DFT results

H$_7$RhSr (C2, no. 5) | DFT (LDA) | unit cell volume (18 atoms): 158.0 Å³ | volume per atom: 8.780 Å³
In4Sb3P (P-43m) | optB88-vdW | unit cell volume: 272.0 Å³ | number of formula units Z: 1
L12 Cu$_3$Pd (Pm$\bar{3}$m, no. 221) | revPBE+D3 | unit cell volume (Z = 1): 47.76 Å³
alpha-Ti | r2SCAN-L | unit cell volume (2 atoms): 34.52 Å³ | volume per atom: 17.26 Å³
Sn7Si (P-43m) | DFT-PBEsol | unit cell volume: 262.5 Å³ | number of atoms in the cell: 8
Fe$_5$GaPb$_2$ (I4/mmm, no. 139) | DFT (LDA) | unit cell volume (16 atoms): 227.2 Å³
BNi$_2$Ta$_2$V$_2$ (I$\bar{4}$m2, no. 119) | DFT-PBE | unit cell volume: 741.4 Å³ | number of formula units Z: 8
GaIr$_2$Zn (P4/mmm, no. 123) | optB86b-vdW | unit cell volume: 55.26 Å³ | number of atoms in the cell: 4 | volume per atom: 13.82 Å³